Calculated properties

Crystal, Symmetry, Functional, Magnetic moment per atom [μB/atom]
Ni2GeF8, "C2/m, #12", r²SCAN+U, 0.00